Simulation summary

tetragonal FePdNi6 [P4/mmm, #123] was studied in PET-OMat-S (machine-learned potential), where its cell volume V (Z = 1) equals 92.02 Å³.